First-principles data

formula	space group	theory	result
tetragonal Ga₂Al₂SbAs₃	P4̄m2, No. 115	GFN1-xTB (tight binding)	unit cell volume (8 atoms) 190.9 Å³; volume per atom 23.87 Å³
monoclinic MgSiO₃ (magnesium metasilicate)	P2₁/c, No. 14	r2SCAN+D3(BJ)	unit cell volume (80 atoms) 823.3 Å³; volume per atom 10.29 Å³
rutile VO2	P42/mnm	DFT (r2SCAN)	unit cell volume (Z = 2) 58.34 Å³
cubic intermetallic Mg₂ZnGa	Fm3̄m, No. 225	DFT (r2SCAN)	unit cell volume (Z = 4) 287.0 Å³